First-principles data

With r2SCAN with HSE06 band edges, we obtain for the point defect H_i in lithium hexafluorotantalate (LiTaF6) (space group R-3, rhombohedral) (optimal growth conditions for forming the defect) a defect formation energy at mid-gap of 0.33 eV.

Calculations on the point defect P_S in Y4N2S3 (space group Pnnm, orthorhombic) (4g (0.3, 0.8, 0), in the defect's most favourable growth limit) with r2SCAN with HSE06 band edges yield a defect formation energy at mid-gap of 1.46 eV.

Calculations on the point defect F_Se in Sn2CdCaSe4 (space group P2/m, monoclinic) (defect on 2n (0.25, 0.5, 0.24), at its most favourable allowed chemical potentials) with r2SCAN+rVV10 with HSE06 band edges yield a defect formation energy at mid-gap of 0.71 eV.

With r2SCAN+rVV10 with HSE06 band edges, we obtain for Cd vacancy in MgCdZn2Te4 (space group I-42m) (in the growth that favours it most) a defect formation energy at mid-gap of 0.98 eV.

With r2SCAN with HSE06 band edges, we obtain for Mg vacancy in Mg3ZnO4 (space group P-43m) (in the growth that favours it most) a defect formation energy at mid-gap of 3.60 eV.

Calculations on the point defect Al_Si in Ba2Si5N8 (space group Pmn2_1, orthorhombic) (4b (0.25 0.66 0.19), allowed μi giving the lowest defect E_form) with r2SCAN with HSE06 band edges yield a defect formation energy at mid-gap of 0.33 eV.

With r2SCAN with HSE06 band edges, we obtain for the point defect V_Hf in SnHfSi2O7 (space group C2, monoclinic) (optimal growth conditions for forming the defect) (remark: further charges may be stable) a defect formation energy at mid-gap of 1.58 eV.

With r2SCAN+rVV10 with HSE06 band edges, we obtain for the point defect W_Hf in CdI2-type hafnium disulfide (optimal growth conditions for forming the defect) a defect formation energy at mid-gap of 2.00 eV.

Calculations on the point defect F_Te in Cd2MgTe3 (space group Cc, monoclinic) (lattice site 4a (0.38 0.42 0.13), growth environment most favourable for its incorporation) with r2SCAN+rVV10 with HSE06 band edges yield a defect formation energy at mid-gap of 1.64 eV.

With r2SCAN with HSE06 band edges, we obtain for the point defect H_i in Ru2Ge3 (space group Pbcn, orthorhombic) (optimal growth conditions for forming the defect) a defect formation energy at mid-gap of 1.43 eV.

With r2SCAN+rVV10 with HSE06 band edges, we obtain for the point defect F_Te in stannite CdCu2SiTe4 (optimal growth conditions for forming the defect) a defect formation energy at mid-gap of 2.16 eV.

With r2SCAN with HSE06 band edges, we obtain for Ni on Sn's site in Cu2ZnSnS4 (space group I-42m) (in the growth that favours it most) a defect formation energy at mid-gap of 1.10 eV.